1. monoclinic GeS in P21/m, #11: the study of doping limits (r2SCAN+rVV10, against HSE06's band edges) E_F − E_V at the p-type doping limit -0.75 eV, n-type Fermi-level limit below E_C 0.24 eV
2. trigonal Ir3Al3Bi4La2O18 in P-3, #147: the study of doping limits (r2SCAN, against HSE06's band edges) E_F − E_V at the p-type doping limit -0.33 eV, n-type Fermi-level limit below E_C 2.36 eV